| compound | symmetry | system | theory | minimum of the magnetic-ion character at the VBM and at the CBM (DMFT, 0 if gapless or if the gap is set by a wide band) [%] |
|---|---|---|---|---|
| NiPd2Au | P4/mmm | u: 4.7, double counting: fixed, kelvin: 600 | PBEsol+DMFT at 600 K with U = 4.7 eV and a fixed double counting | 0.00 |
| Cr2AuC | P63/mmc | double counting: fixed, bands: pbesol, kelvin: 600 | PBEsol+DMFT at 600 K with a fixed double counting | 0.00 |